Computed values

compound, symmetry, theory, result
GaNiTi, "P63/mmc, hexagonal", DFT (r2SCAN), energy above the convex hull 29 meV/atom; atomisation energy per atom 4.61 eV/atom; D(E_F) 0.47 per eV per atom; bare Sommerfeld coefficient 3.36 mJ/(mol K²); mass density 7.19 g cm⁻³
RhMg6, "Cmcm, orthorhombic", DFT (r2SCAN), energy above the convex hull 38 meV/atom; atomisation energy per atom 2.44 eV/atom; D(E_F) 0.43 per eV per atom; bare Sommerfeld coefficient 7.07 mJ/(mol K²); mass density 2.91 g cm⁻³
AuIr2Mg3La3, "P-62m, hexagonal", DFT (r2SCAN), energy above the convex hull 0.0 meV/atom; atomisation energy per atom 4.52 eV/atom; D(E_F) 0.68 per eV per atom; bare Sommerfeld coefficient 14.40 mJ/(mol K²); mass density 8.53 g cm⁻³; SOC-corrected formation energy -0.673 eV/atom
Zn4IrCa, "Pmma, orthorhombic", DFT (r2SCAN), energy above the convex hull 73 meV/atom; atomisation energy per atom 2.81 eV/atom; D(E_F) 0.36 per eV per atom; bare Sommerfeld coefficient 5.10 mJ/(mol K²); mass density 7.54 g cm⁻³; SOC-corrected formation energy -0.287 eV/atom
Ti2AuO, Cmcm, DFT (r2SCAN), energy above the convex hull 119 meV/atom; atomisation energy per atom 5.44 eV/atom; D(E_F) 0.64 per eV per atom; bare Sommerfeld coefficient 6.08 mJ/(mol K²); mass density 9.64 g cm⁻³; SOC-corrected formation energy -1.551 eV/atom
Cu2Ba2O5, "Pbam, orthorhombic", DFT (r2SCAN), energy above the convex hull 85 meV/atom; atomisation energy per atom 4.58 eV/atom; D(E_F) 0.26 per eV per atom; bare Sommerfeld coefficient 5.49 mJ/(mol K²); mass density 6.39 g cm⁻³
Pd2CaAsP, "I4/mmm, tetragonal", DFT (r2SCAN), energy above the convex hull 48 meV/atom; atomisation energy per atom 4.13 eV/atom; D(E_F) 0.39 per eV per atom; bare Sommerfeld coefficient 4.60 mJ/(mol K²); mass density 6.61 g cm⁻³
Cd7Sc, "Cmcm, orthorhombic", DFT (r2SCAN), energy above the convex hull 0.0 meV/atom; atomisation energy per atom 1.57 eV/atom; D(E_F) 0.42 per eV per atom; bare Sommerfeld coefficient 7.84 mJ/(mol K²); mass density 8.06 g cm⁻³